Calculated properties

K2Te in Fm-3m / PBE+D3(BJ) / volume of the conventional unit cell: 528.3 Å³ / number of atoms in the cell: 12 / volume per atom: 44.03 Å³